DFT results

Sn₂O in #14 by r2SCAN+rVV10 => conventional cell volume 1521 Å³, number of formula units Z 24, volume per atom 21.13 Å³
Cr₄Fe₈AlGa₃ in #215 by optPBE-vdW (remark: doubtful) => conventional cell volume (16 atoms) 196.0 Å³, volume per atom 12.25 Å³
TiFeTe in F-43m by PBEsol => conventional cell volume (Z = 4) 197.6 Å³
SrFeSn₃ in #42 by PBEsol => conventional cell volume 485.4 Å³, number of atoms in the cell 20
YSnP₂ in #129 by PBE => conventional cell volume 183.9 Å³, number of formula units Z 2
GeTe in #62 by rVV10 => conventional cell volume 233.1 Å³, number of atoms in the cell 8
NbRhCoAl in P4mm by PBE => conventional cell volume (Z = 1) 55.16 Å³
In₅Ga₂Sb₇ in #160 by MACE-MPA-0 (machine-learned potential) => conventional cell volume (hexagonal axes, Z = 3) 1441 Å³
K2PdTe2 in Immm by PET-OMat-S (machine-learned potential) => conventional cell volume 334.7 Å³, number of atoms in the cell 10, volume per atom 33.47 Å³
BaWF₆ in #149 by r2SCAN => conventional cell volume 154.2 Å³, number of formula units Z 1
WVMo2Te8 in P3m1 by LDA => conventional cell volume (Z = 1) 289.8 Å³
RbAlI₄O₁₂ in #5 by MACE-MPA-0 (machine-learned potential) => conventional cell volume 665.8 Å³, number of atoms in the cell 36, volume per atom 18.50 Å³
hcp In in P63/mmc by PBE => conventional cell volume 55.59 Å³, number of atoms in the cell 2
beta-Mn₂V₂O₇ by MN15 => conventional cell volume (Z = 2) 279.1 Å³
mohite (Cu₂SnS₃) by r2SCAN => conventional cell volume 479.2 Å³, number of formula units Z 4, volume per atom 19.97 Å³
KY₂AgO₄ in #164 by r2SCAN => conventional cell volume (8 atoms) 130.0 Å³